DFT results

Crystal, Space group, measured, Theory, Harmonic heat capacity at 298 K by r2SCAN [J/(mol K)]
SiC, "Pm-3n, cubic", "SiC (phase not stated): heat capacity = 27.2 J/(mol K) (276 to 317 K, mean over range)", "r²SCAN, harmonic, at constant volume", 27.8